{"compound": "Cu8Au2Ga", "space_group": "P-1", "method": "r2SCAN", "Vzz(Ga) [×10²¹ V/m²]": -2.14, "(Vxx − Vyy)/Vzz at the Ga site": 0.10, "magnitude of e²qQ/h at the Ga site [MHz]": 8.85, "highest ν_NQR(Ga) [MHz]": 4.43}
{"compound": "La₂Cu₄AgAl₃", "space_group": "P-4m2, tetragonal", "method": "r2SCAN", "Vzz(La) [×10²¹ V/m²]": -6.36, "(Vxx − Vyy)/Vzz at the La site": 0.55, "magnitude of e²qQ/h at the La site [MHz]": 31.7, "highest ν_NQR(La) [MHz]": 6.57, "Vzz(Ag) [×10²¹ V/m²]": 11.5, "(Vxx − Vyy)/Vzz at the Ag site": 0.00}
{"compound": "LaRh₂GeSi", "space_group": "I4mm, tetragonal", "method": "r2SCAN", "Vzz(Ge) [×10²¹ V/m²]": 4.43, "(Vxx − Vyy)/Vzz at the Ge site": 0.00, "magnitude of e²qQ/h at the Ge site [MHz]": 21.0, "highest ν_NQR(Ge) [MHz]": 3.50, "Vzz(Si) [×10²¹ V/m²]": 2.83, "(Vxx − Vyy)/Vzz at the Si site": 0.00}
{"compound": "Sc₂RuIn₂", "space_group": "I4/mmm, tetragonal", "method": "r2SCAN", "Vzz(Sc) [×10²¹ V/m²]": 0.96, "(Vxx − Vyy)/Vzz at the Sc site": 0.00, "magnitude of e²qQ/h at the Sc site [MHz]": 5.11, "highest ν_NQR(Sc) [MHz]": 1.10, "Vzz(Ru) [×10²¹ V/m²]": 8.74, "(Vxx − Vyy)/Vzz at the Ru site": 0.00}
{"compound": "Fe₂Ni₃Rh", "space_group": "Cmmm, orthorhombic", "method": "r2SCAN", "Vzz(Fe) [×10²¹ V/m²]": 2.83, "(Vxx − Vyy)/Vzz at the Fe site": 0.24, "Vzz(Rh) [×10²¹ V/m²]": -0.77, "(Vxx − Vyy)/Vzz at the Rh site": 0.01}
{"compound": "Y₂NiAl₈", "space_group": "P4/mmm, tetragonal", "method": "r2SCAN", "Vzz(Y) [×10²¹ V/m²]": 0.52, "(Vxx − Vyy)/Vzz at the Y site": 0.00}
{"compound": "LaMg2Bi3", "space_group": "Pmc21", "method": "r2SCAN+rVV10", "Vzz(La) [×10²¹ V/m²]": 5.94, "(Vxx − Vyy)/Vzz at the La site": 0.37, "magnitude of e²qQ/h at the La site [MHz]": 29.6, "highest ν_NQR(La) [MHz]": 6.25}
{"compound": "VW6Cr", "space_group": "Cmmm", "method": "r2SCAN", "Vzz(V) [×10²¹ V/m²]": 0.72, "(Vxx − Vyy)/Vzz at the V site": 0.31, "magnitude of e²qQ/h at the V site [MHz]": 0.910, "highest ν_NQR(V) [MHz]": 0.193, "Vzz(Cr) [×10²¹ V/m²]": -0.47, "(Vxx − Vyy)/Vzz at the Cr site": 0.49}